Calculated properties

Crystal  Symmetry  Theory  Result
Cu2ZnSiS4  Pmn21  vdW-DF2  cell volume V (16 atoms) 320.2 Å³
triclinic KSn2Se2S2  P1  PET-MAD-S 1.6 (machine-learned potential)  cell volume V 442.1 Å³; number of formula units Z 2